Simulation summary

Q: What does PBEsol give for CuMnCe2Si4 (space group Amm2)?
A: The cell volume V is 271.1 Å³, the number of formula units Z is 2 and the volume per atom is 16.95 Å³.